Calculated properties

## Mn3InC (space group Pm-3m), (100) surface
RPBE results
remark: relaxed again to a volume 16% larger than its try's
H adsorption energy (RPBE): -0.11 eV
RPBE-calculated adsorption energy E_ads for CH3: 1.02 eV
difference in adsorption energy (H minus CH3) calculated with the RPBE functional: -1.13 eV